Simulation summary

We ran HSE06+D3 on ZnBeSi2N4 (#82) and found that its magnetic moment per formula unit is 0.00 μB.

We ran r²SCAN+rVV10 on Gd2SCl4 (#15) (remark: the magnetic order is undecided) and found that its net moment per formula unit is 0.00 μB.